DFT results

When BCN (space group P2/m) is calculated with r2SCAN, the net magnetization is 0.00 μ_B/atom.

We ran r2SCAN on NaAgAl2F8 (space group Amm2) and found that its net magnetization is 0.00 μ_B/atom.

When ZrFeIrIn (space group F-43m) (on the lattice of TiFeIrIn) is calculated with PBEsol, the net magnetization is 0.00 μ_B/atom.

When YZrIrO6 (space group P-31c) is calculated with r2SCAN, the net magnetization is 0.00 μ_B/atom.